According to DFT-HSE06, tetragonal HfRh2Co [P4/mmm, tetragonal] (remark: without LO-TO splitting) has a highest-frequency Γ mode without LO–TO splitting of 227 cm⁻¹.

At the DFT-PBEsol level, FeSeS [Pmn21] (+1.5% shear strain between [010] and [001]) (remark: without LO-TO splitting) shows a highest-frequency Γ mode without LO–TO splitting of 428 cm⁻¹.

At the DFT-r2SCAN level, triclinic CsRbHOCl [P1, triclinic] (biaxially strained by -0.75% in the (001) plane) (remark: without LO-TO splitting) shows a highest-frequency Γ mode without LO–TO splitting of 3776 cm⁻¹.

At the DFT-r2SCAN level, monoclinic Na2ThPbSeS3 [Pm, monoclinic] (remark: without LO-TO splitting) shows a highest-frequency Γ mode without LO–TO splitting of 276 cm⁻¹.

At the DFT-r2SCAN level, orthorhombic Ca2Al3O5(OH)3 [Cmce, orthorhombic] (remark: without LO-TO splitting) shows a highest-frequency Γ mode without LO–TO splitting of 3816 cm⁻¹.

At the MACE-MPA-0 (machine-learned potential) level, hexagonal LiRuAs [P-62m, hexagonal] (remark: without LO-TO splitting) shows a highest-frequency Γ mode without LO–TO splitting of 371 cm⁻¹.

At the DFT-r2SCAN level, tetragonal In3BiTe4 [I4/mmm, tetragonal] (remark: without LO-TO splitting) shows a highest-frequency Γ mode without LO–TO splitting of 100 cm⁻¹.

At the PET-OMat-S (machine-learned potential) level, orthorhombic BaAg2AlSn [Imm2, orthorhombic] (remark: without LO-TO splitting) shows a highest-frequency Γ mode without LO–TO splitting of 250 cm⁻¹.

At the DFT-r2SCAN level, tetragonal Sr2SmCu2TaO8 [P4/mmm, tetragonal] (remark: without LO-TO splitting) shows a highest-frequency Γ mode without LO–TO splitting of 727 cm⁻¹.

At the MACE-MPA-0 (machine-learned potential) level, Sc3Al2Ga2N7 [R3m] (remark: without LO-TO splitting) shows a highest-frequency Γ mode without LO–TO splitting of 667 cm⁻¹.

At the MACE-MPA-0 (machine-learned potential) level, cubic NbCu7 [Fm-3m, cubic] (remark: without LO-TO splitting) shows a highest-frequency Γ mode without LO–TO splitting of 244 cm⁻¹.

According to DFT-HSE06, tetragonal ScAsSe [I4/mmm, tetragonal] (remark: without LO-TO splitting) has a highest-frequency Γ mode without LO–TO splitting of 231 cm⁻¹.

At the DFT-r2SCAN level, cubic Ba2AuScO6 [Fm-3m, cubic] (remark: without LO-TO splitting) shows a highest-frequency Γ mode without LO–TO splitting of 716 cm⁻¹.

According to DFT-PBEsol, MoPt2Co [P4/mmm] (remark: doubtful: differences from other cells or methods may come from unequal k-meshes, smearings or other settings; without LO-TO splitting) has a highest-frequency Γ mode without LO–TO splitting of 257 cm⁻¹.

According to DFT-PBEsol, SrHOBr [P63mc] (remark: without LO-TO splitting) has a highest-frequency Γ mode without LO–TO splitting of 3608 cm⁻¹.

According to r2SCAN+U, orthorhombic TiVO4 [Pmn21, orthorhombic] (remark: without LO-TO splitting) has a highest-frequency Γ mode without LO–TO splitting of 727 cm⁻¹.

At the MACE-MPA-0 (machine-learned potential) level, rhombohedral PbB2GeO6 [R-3, rhombohedral] (at the lattice parameters of CaB2GeO6) (remark: without LO-TO splitting) shows a highest-frequency Γ mode without LO–TO splitting of 1256 cm⁻¹.

According to DFT-PBEsol, Ti2Se [P63/mmc] (remark: without LO-TO splitting) has a highest-frequency Γ mode without LO–TO splitting of 330 cm⁻¹.

According to r2SCAN+rVV10, monoclinic CuSeF [C2/m, monoclinic] (remark: without LO-TO splitting) has a highest-frequency Γ mode without LO–TO splitting of 318 cm⁻¹.

According to DFT (LDA), tetragonal SnPbSi6 [P-42m, tetragonal] (remark: without LO-TO splitting) has a highest-frequency Γ mode without LO–TO splitting of 453 cm⁻¹.

According to DFT (LDA), orthorhombic NaIn2I3 [Immm, orthorhombic] (-4.5% (010) biaxial strain, out-of-plane dimension fixed) (remark: without LO-TO splitting) has a highest-frequency Γ mode without LO–TO splitting of 192 cm⁻¹.

According to HISS, rhombohedral Rb4MgP2 [R-3m, rhombohedral] (remark: without LO-TO splitting) has a highest-frequency Γ mode without LO–TO splitting of 484 cm⁻¹.

At the DFT-r2SCAN level, tetragonal Cu2MgTiS4 [I-42m, tetragonal] (remark: without LO-TO splitting) shows a highest-frequency Γ mode without LO–TO splitting of 413 cm⁻¹.

According to DFT-PBEsol, orthorhombic HfGe3Zr4N2 [Fmmm, orthorhombic] (remark: without LO-TO splitting) has a highest-frequency Γ mode without LO–TO splitting of 613 cm⁻¹.